First-principles data

- InP, Mo migration by the interstitial mechanism, zinc-blende, charge +1, unpaired electrons: 5: DFT-r2SCAN (remark: The test that the top is a first-order saddle didn't settle) migration barrier (in all three dimensions) 1.00 eV
- hexagonal La2O3, diffusion of interstitial N, q = +3: DFT-r2SCAN migration barrier (within the (0 0 1) plane) 0.56 eV, upper bound on the migration barrier (in all three dimensions) 1.86 eV
- anatase TiO2, diffusion of interstitial Fe, q = +3, unpaired electrons: 5: DFT-r2SCAN migration barrier (in all three dimensions) 0.77 eV
- zinc blende ZnS, diffusion of interstitial B, q = -1: RPA+ on HSE06's orbitals (remark: this method missed its lab check) migration barrier (in all three dimensions) 0.70 eV
- GeO2 in P42/mnm, Ar migration by the interstitial mechanism, rutile, charge 0: DFT-r2SCAN migration barrier (along [0 0 1]) 0.20 eV, upper bound on the migration barrier (in all three dimensions) 1.62 eV
- corundum Al2O3, diffusion of interstitial H, q = +1: DFT-r2SCAN migration barrier (in all three dimensions) 0.88 eV
- zinc blende GaAs, Te–vacancy pair moving on the As sublattice, q = -2: DFT-r2SCAN (remark: this method missed its lab check) migration barrier (in all three dimensions) 3.23 eV
- monoclinic ZrO2, diffusion of interstitial As, q = -1: RPA+ on HSE06's orbitals (remark: this method missed its lab check) migration barrier (within the (1 0 0) plane) 1.85 eV